Computed values

[HSE] Ta4Rh5Sb5 [I-4], (312) surface, ending in Ta2RhSb3 (out of Ta4Rh3Sb4) over Rh (out of RhSb) and Rh, from the bulk band edges: conduction band minimum below the vacuum level = 3.53 eV